Calculated properties

InBr [Fm-3m] was studied in HSE06, where its unit-cell volume (Z = 4) equals 301.7 Å³.

ZnGa2SnN4 [I-4] was studied in PBEsol, where its cell volume V (Z = 2) equals 197.2 Å³.

Within PBEsol, Ba2SrReO6 [C2/m] is found to have a volume of the conventional unit cell of 307.0 Å³, a number of atoms in the cell of 20 and a volume per atom of 15.35 Å³.

Within r2SCAN, RuAl6Ge2 [P-62m] is found to have a conventional cell volume of 147.6 Å³ and a number of formula units Z of 1.

HfPtGa [P63mc] was studied in r2SCAN, where its unit cell volume (12 atoms) equals 223.7 Å³ and its volume per atom equals 18.64 Å³.

Within SevenNet-l3i5 (machine-learned potential), MgBa2TeO6 [Fm-3m] is found to have a cell volume V of 558.7 Å³ and a number of atoms in the cell of 40.

Within PBE+D3(BJ), Al3PAs2 [P3m1] is found to have a volume of the conventional unit cell (6 atoms) of 131.7 Å³.

Sr6V5ReO18 [P4/mmm] was studied in r2SCAN, where its unit cell volume equals 345.9 Å³ and its number of atoms in the cell equals 30.

TlSe-type In0.5Ga0.5Te [I4/mcm] was studied in r²SCAN+rVV10, where its unit cell volume (16 atoms) equals 476.0 Å³.

GaAlO3 [C2/m] was studied in r2SCAN, where its unit cell volume (60 atoms) equals 594.0 Å³.

Na2SrSe2 [P-3m1] was studied in PET-MAD-S 1.6 (machine-learned potential), where its unit cell volume (Z = 1) equals 138.1 Å³.

Within PET-OMat-S+D3(BJ) (machine-learned potential), MgTe [R-3m] is found to have a volume of the unit cell (hexagonal axes) of 381.1 Å³ and a number of formula units Z of 6.